According to r2SCAN+rVV10, (NH4)2Mo4O13 in P-1 has an E(VB) − E(VB−1) of 0.00 eV. According to DFT (r2SCAN), Zn3(VO)2(PO4)4 in Fmm2 has an E(VB) − E(VB−1) of 0.07 eV. According to r2SCAN+rVV10, Ba5P2OS in Cmc21 has an E(VB) − E(VB−1) of 0.16 eV. According to r2SCAN+rVV10, C11H12O5N2 in P1 has an E(VB) − E(VB−1) of 0.20 eV. At the DFT (r2SCAN) level, Ag5ScF8 in I-4 shows an E(VB) − E(VB−1) of 0.40 eV. According to DFT (r2SCAN), Cs2HoTmO4 in P-3m1 has an E(VB) − E(VB−1) of 0.08 eV. At the DFT (r2SCAN) level, KInP2S7 in C2 shows an E(VB) − E(VB−1) of 0.20 eV. At the DFT (r2SCAN) level, ordered Ba0.2Sr0.4Ca0.4F2 in I4/mmm shows an E(VB) − E(VB−1) of 0.00 eV. According to r2SCAN+rVV10, RaSeF in C2/m has an E(VB) − E(VB−1) of 0.26 eV. According to r2SCAN+rVV10, Pb2ScInBr8 in P2/m has an E(VB) − E(VB−1) of 1.25 eV. According to DFT (r2SCAN), YAlTeO6 in P-31c has an E(VB) − E(VB−1) of 0.00 eV. At the DFT (r2SCAN) level, Rb3SrCd2F9 in P-3m1 shows an E(VB) − E(VB−1) of 0.00 eV. According to r2SCAN+rVV10, Tl2PdBr3Cl in Amm2 has an E(VB) − E(VB−1) of 0.55 eV. According to r2SCAN+rVV10, (H5O2)(BF4) in P21/c has an E(VB) − E(VB−1) of 0.00 eV. At the r2SCAN+rVV10 level, Rb3Pm2TmTe6 in C2/m shows an E(VB) − E(VB−1) of 0.00 eV. According to DFT (r2SCAN), LaAs3O9 in Cmcm has an E(VB) − E(VB−1) of 0.00 eV. At the r2SCAN+rVV10 level, Ca3GaAs3 in P63/m shows an E(VB) − E(VB−1) of 0.09 eV. At the DFT (r2SCAN) level, ZnSeO3 in Pbca shows an E(VB) − E(VB−1) of 0.00 eV. According to r2SCAN+rVV10, C14H10CdN12S2 in C2/c has an E(VB) − E(VB−1) of 0.00 eV. According to r2SCAN+rVV10, C13H18BrNO2 in P-1 has an E(VB) − E(VB−1) of 0.01 eV. At the r2SCAN+rVV10 level, C17H13AgClN3S in P-1 shows an E(VB) − E(VB−1) of 0.19 eV. At the DFT (r2SCAN) level, KCaPO4 in Pnma shows an E(VB) − E(VB−1) of 0.00 eV. At the r2SCAN+rVV10 level, Rb4AgAuSb2 in C2/m shows an E(VB) − E(VB−1) of 0.14 eV. At the r2SCAN+rVV10 level, ordered SnTe0.75S0.25 in Pmn21 shows an E(VB) − E(VB−1) of 0.00 eV. According to r2SCAN+rVV10, Tl3SeF in P21/m has an E(VB) − E(VB−1) of 0.70 eV. At the DFT (r2SCAN) level, Na4SnSi2Se6 in C2 shows an E(VB) − E(VB−1) of 0.94 eV. According to DFT (r2SCAN), Rb3CeF7 in Cm has an E(VB) − E(VB−1) of 0.00 eV. According to r2SCAN+rVV10, C16H11N4O3Re in P-1 has an E(VB) − E(VB−1) of 0.00 eV. At the DFT (r2SCAN) level, LuCrO4Cl in C2/m shows an E(VB) − E(VB−1) of 0.34 eV. At the r2SCAN+rVV10 level, RbSrNbS4 in P21/m shows an E(VB) − E(VB−1) of 0.00 eV. At the DFT (r2SCAN) level, MgV2O6 in C2/m shows an E(VB) − E(VB−1) of 0.33 eV. According to r2SCAN+rVV10, Rb3KAu2Sb2 in Pm has an E(VB) − E(VB−1) of 0.49 eV.